Simulation summary

Formula & Symmetry & Functional & Result \\
\hline
tetragonal SrAuCuSi2 & I-4m2, tetragonal & optB88-vdW & cell volume 189.7 Å³; number of formula units Z 2 \\
tetragonal K3Ag2CrTe3 & P4/nmm, tetragonal & r²SCAN & unit-cell volume 544.5 Å³; number of atoms in the cell 18 \\